First-principles data

When AlFe2V (Fm-3m) is calculated with PET-OMat-S (machine-learned potential), the unit-cell volume is 185.4 Å³ and the number of atoms in the cell is 16.

When wurtzite CdS (P63mc) is calculated with DFT-PBEsol, the unit-cell volume (Z = 2) is 98.82 Å³.

We ran DFT (r2SCAN) on PtRu2W (Amm2) and found that its unit-cell volume is 233.5 Å³ and its number of formula units Z is 4.

When scheelite-type VYO4 is calculated with PET-OMAD-S (machine-learned potential), the unit-cell volume (24 atoms) is 278.4 Å³ and the volume per atom is 11.60 Å³.

We ran PET-OMat-S (machine-learned potential) on NbPd5Si (P4/mmm) and found that its unit-cell volume is 109.2 Å³ and its number of atoms in the cell is 7.

We ran DFT-PBE on K5Na3O4 (P-43m) and found that its unit-cell volume (12 atoms) is 238.2 Å³.

When Ru3Ta (P63/mmc) is calculated with DFT-PBEsol, the unit-cell volume (Z = 2) is 114.6 Å³ and the volume per atom is 14.33 Å³.

When ErLiTe2 (P-421m) is calculated with r2SCAN+rVV10, the unit-cell volume is 233.1 Å³, the number of formula units Z is 2 and the volume per atom is 29.14 Å³.

We ran rSCAN on Zr3Pt2 (P-3m1) and found that its unit-cell volume is 108.0 Å³ and its number of formula units Z is 1.

We ran DFT-PBEsol on Ca3MgSr2Ba6 (Imm2) and found that its unit-cell volume is 1154 Å³ and its number of atoms in the cell is 24.

We ran DFT (r2SCAN) on AlZnAu2Mg (P3m1) and found that its unit-cell volume (5 atoms) is 89.84 Å³.

We ran DFT-PBE on VKTe2 (P21/m) and found that its unit-cell volume (Z = 2) is 236.2 Å³.

When Mg2Be4SeS5 (P1) is calculated with DFT-PBEsol, the unit-cell volume is 205.1 Å³ and the number of formula units Z is 1.

We ran DFT-PBEsol on Sc4SiSe3 (I4/mmm) and found that its unit-cell volume (Z = 2) is 314.7 Å³ and its volume per atom is 19.67 Å³.

We ran SevenNet-0 (machine-learned potential) on NbLiS2 (P3m1) and found that its unit-cell volume (Z = 4) is 259.8 Å³.

We ran DFT (r2SCAN) on Sr3Ga2O6 (P1) and found that its unit-cell volume (33 atoms) is 533.6 Å³.

When RhY3Ge2 (Pnma) is calculated with DFT (r2SCAN), the unit-cell volume (Z = 4) is 553.4 Å³.

We ran DFT (r2SCAN) on CrAlO3 (P63/mmc) and found that its unit-cell volume (10 atoms) is 94.70 Å³.

We ran PET-MAD-S 1.6+D3(BJ) (machine-learned potential) on KLuS2 (R-3m) and found that its unit-cell volume (hexagonal axes) is 288.5 Å³, its number of atoms in the cell is 12 and its volume per atom is 24.04 Å³.

We ran DFT-PBEsol on Al3In2N4Sb (Cm) and found that its unit-cell volume (20 atoms) is 293.7 Å³.

When NiP3O9 (P-1) is calculated with r2SCAN+U, the unit-cell volume is 317.7 Å³ and the number of atoms in the cell is 26.

We ran hybrid DFT (HSE06) on Zn2BeTe3 (Imm2) and found that its unit-cell volume (Z = 2) is 319.4 Å³ and its volume per atom is 26.62 Å³.

When ZrY4N5 (I4/m) is calculated with DFT (r2SCAN), the unit-cell volume is 280.0 Å³ and the number of formula units Z is 2.

We ran AM05 on AlTa3C2 MAX phase and found that its unit-cell volume is 156.1 Å³ and its number of formula units Z is 2.

We ran DFT (r2SCAN) on Sc8C3OSe4 (R-3m) and found that its unit-cell volume (hexagonal axes, Z = 3) is 769.9 Å³ and its volume per atom is 16.04 Å³.

We ran GFN1-xTB (tight binding) on Rh7W (Fm-3m) and found that its unit-cell volume is 461.2 Å³, its number of formula units Z is 4 and its volume per atom is 14.41 Å³.

When Al4Ni2Li3 (P-3m1) is calculated with DFT (r2SCAN), the unit-cell volume is 115.6 Å³, the number of formula units Z is 1 and the volume per atom is 12.84 Å³.

When HfSeS (P-3m1) is calculated with DFT (r2SCAN), the unit-cell volume is 149.7 Å³ and the number of atoms in the cell is 6.

We ran DFT-PBEsol on Co2MnNi6 (C2/m) and found that its unit-cell volume (Z = 2) is 190.6 Å³.

When OsBrCl3 (P21/c) is calculated with r2SCAN+rVV10, the unit-cell volume is 502.0 Å³ and the number of atoms in the cell is 20.

We ran DFT (r2SCAN) on TlHf21C14Sb13N (R3) and found that its unit-cell volume (hexagonal axes) is 3111 Å³, its number of atoms in the cell is 150 and its volume per atom is 20.74 Å³.

When ordered Cd0.5Hg0.5Te (Cm) is calculated with DFT (r2SCAN), the unit-cell volume is 850.8 Å³ and the number of atoms in the cell is 24.